NaLi3Sb2Nb2O12 (space group R3, #146) by MACE-MPA-0 (machine-learned potential) (remark: doubtful: the cell and its end members may not have kept one structure) → Li2SbNbO6–Na2SbNbO6 mixing energy (R3 endmembers as reference) 14.06 meV/atom